DFT results

Within r2SCAN, Gd2S3-type yttria is found to have an E_hull of 101 meV per atom, a cohesive energy of 7.12 eV/atom and a mass density of 5.86 g/cm^3. Experiment gives Y2O3 (Ia-3) a cohesive energy of 7.257 eV per atom (heats of formation). Experiment gives Y2O3 (bixbyite, Ia-3) a density of 5.04 g/cm³.